Computed values

When Au4In2Sn (No. 166) is calculated with DFT-r2SCAN, the electron occupation of the 5d subshell per gold atom is 9.7, the band center ε_5d − EF of occupied Au states is -4.60 eV, the electron occupation of the 5s subshell per indium atom is 1.4, the band center ε_5s − EF of occupied In states is -5.37 eV, the electron occupation of the 5p subshell per indium atom is 2.0 and the band center ε_5p − EF of occupied In states is -3.68 eV.
When AgGa5S8 (No. 111) (300 K) is calculated with DFT-r2SCAN, the phonon frequency at 50% of cumulative κ_lat (grain size 100 nm) is 81 1/cm and the phonon frequency at 90% of cumulative κ_lat (grain size 100 nm) is 131 1/cm.